First-principles data

Task: estimate the r2SCAN result for VFeZn (space group I4mm).
Answer: hull distance 83 meV per atom, cohesive energy (E_coh) 3.64 eV atom⁻¹, density of states at the Fermi level 0.69 per eV per atom, γ_bare 4.86 mJ/(mol K²) and D_calc 7.24 g/cm³

Task: estimate the r2SCAN result for YAg3Zn8 (space group P3m1).
Answer: hull distance 82 meV per atom, cohesive energy (E_coh) 2.18 eV atom⁻¹, density of states at the Fermi level 0.38 per eV per atom, γ_bare 10.7 mJ/(mol K²) and D_calc 8.05 g/cm³

Task: estimate the r2SCAN result for WNi5Zn4 (space group P4/mmm).
Answer: hull distance 23 meV per atom, cohesive energy (E_coh) 3.90 eV atom⁻¹, density of states at the Fermi level 0.40 per eV per atom, γ_bare 9.4 mJ/(mol K²), D_calc 10.34 g/cm³ and energy of formation including the spin-orbit interaction -0.187 eV atom⁻¹

Q: What does r2SCAN give for Ca4Pd2Cu (space group Cm)?
A: The hull distance is 60 meV per atom, the cohesive energy (E_coh) is 3.34 eV atom⁻¹, the density of states at the Fermi level is 0.38 per eV per atom, the γ_bare is 6.30 mJ/(mol K²) and the D_calc is 3.92 g/cm³.